DFT results

| formula | symmetry | system | theory | remark | result |
|---|---|---|---|---|---|
| MgMoRh2 | P4/mmm | - | DFT-PBEsol | - | lowest Γ-point phonon frequency excluding acoustic modes (imaginary reported as negative) 136.5 cm⁻¹; αV/3 (300 K) 10.44 ppm/°C; average Grüneisen parameter at 300 K 2.067; isobaric heat capacity Cp at T = 300 K 95.68 J/(mol K); entropy at 298.15 K 119.96 J/(mol K) |
| Fe3Sn | No. 194 | - | PBEsol+DMFT | - | Sommerfeld coefficient 145.76 mJ/(mol K²) |
| WFeP2 | No. 194 | - | DFT-r2SCAN | - | hull distance 25 meV/atom; cohesive energy per atom 5.26 eV atom⁻¹; DOS at the Fermi level 0.33 per eV per atom; band-structure Sommerfeld coefficient γ_band 3.16 mJ/(mol K²); mass density 9.32 g/cm^3; DFT+SOC formation energy -0.395 eV atom⁻¹ |
| Ta4Mo5 | No. 164 | - | PBEsol+DMFT | - | Sommerfeld coefficient 10.872 mJ/(mol K²) |
| Ca2SiSe4 | No. 40 | - | r2SCAN+rVV10 | - | Cv (T = 50 K) 59.5 J/(mol K); Cv (T = 100 K) 112.0 J/(mol K); Cv (T = 200 K) 149.1 J/(mol K); Cv (T = 298 K) 161.7 J/(mol K); Cv (T = 600 K) 170.8 J/(mol K); Cv (T = 1000 K) 173.6 J/(mol K) |
| Ag2Zn9Ga | No. 123 | - | DFT-r2SCAN | - | hull distance 64 meV/atom; cohesive energy per atom 1.78 eV atom⁻¹; DOS at the Fermi level 0.29 per eV per atom; band-structure Sommerfeld coefficient γ_band 8.2 mJ/(mol K²); mass density 8.09 g/cm^3 |
| NdNiAl2 | No. 63 | ε_[001] = -1%, uniaxial | PBEsol+DMFT | - | Sommerfeld coefficient 5.816 mJ/(mol K²) |
| Ag3Sn in which palladium replaces 7 of 18 silver atoms | - | - | DFT-r2SCAN | it fails the test of stability | relative volume of formation -8.01 %; formation enthalpy ΔHf -0.243 eV/atom; energy relative to competing phases 0.068 eV/atom |